Calculated properties

With r2SCAN + spin-orbit coupling, we obtain for electrons in Na₂Al(OH)₄Cl (P4/nmm) a Seebeck coefficient at 300 K (doping 1e+18 per cm³) of -395 μV/K, a Seebeck coefficient at 300 K (doping 1e+19 per cm³) of -205 μV/K and a Seebeck coefficient at 300 K (doping 1e+20 per cm³) of -64 μV/K.
With r2SCAN+rVV10, we obtain for IrTaO₅ (P2₁/c) a largest atomic moment of 0.29 μB, a magnetisation of 0.00 T, a size of the spin polarisation at Fermi level of 0.00 % and a lead of parallel spins over the best other order of -19 meV per magnetic atom.